{"compound": "Ge₂BiGaTe₅", "space_group": "R3m, #160", "method": "rev-vdW-DF2", "unit cell volume (hexagonal axes, Z = 3) [Å³]": 795.8}
{"compound": "hexagonal gadolinium disilicide", "method": "DFT-r2SCAN", "cell volume (Z = 1) [Å³]": 58.05, "volume per atom [Å³]": 19.35}